First-principles data

| crystal | space group | method | result |
|---|---|---|---|
| YLuCo4Ge4 | Cmmm | HISS | conventional cell volume (20 atoms) 300.2 Å³ |
| ordered AlAs0.75Sb0.25 | P-4m2, No. 115 | GFN1-xTB (tight binding) | conventional cell volume (8 atoms) 180.5 Å³ |